orthorhombic InAuCa4N2 (space group Amm2) | r2SCAN meta-GGA | principal EFG component Vzz at the In site: 11.2 ×10²¹ V/m² | asymmetry parameter of the electric field gradient at In: 0.12 | magnitude of the In quadrupole coupling constant: 208 MHz | frequency of the uppermost In NQR line: 34.7 MHz
Ce3CI5 (space group P-1) | r²SCAN+U shifted to the HSE06 gap | calculated absorption onset energy minus bandgap: 0.12 eV | absorption coefficient at 589 nm from direct transitions: 13 per μm | ideal solar conversion efficiency of a 0.5 micron thick PV cell without phonon-assisted absorption: 18.5 %
monoclinic In2Na2SiS6 (space group Cc), at the r2SCAN geometry | G0W0 from r²SCAN | calculated lowest direct bandgap: 4.17 eV; vs experiment: band gap = 3.27 eV (monoclinic)
tetragonal Al5Ti4Ta (space group P4/mmm) | SevenNet-0 (machine-learned potential) | B0: 128 GPa
orthorhombic Al3Mn4Ta2C3 (space group Cmcm) | r2SCAN meta-GGA | average volume per atom: 11.9 Å³ per atom
tetragonal PdLa2O4 (space group P4/ncc), calculated at 300 K | r2SCAN meta-GGA | cutoff frequency for 50% of the phonon heat transport: 47 cm^-1 | cutoff frequency for 90% of the phonon heat transport: 117 cm^-1
monoclinic NiMg2Br6 (space group C2/m) | r²SCAN+U+rVV10 | hole density-of-states effective mass: 3.4 m_e | NV (300 K): 1.6e+20 per cm³ | separation of the two highest valence bands in the VBM spin channel: 0.07 eV
monoclinic VK3Cl6 (space group P2_1/c) | r²SCAN+U+rVV10 | average Bader charge of K: 0.86 e | average Bader charge of V: 1.81 e | average Bader charge of Cl: -0.73 e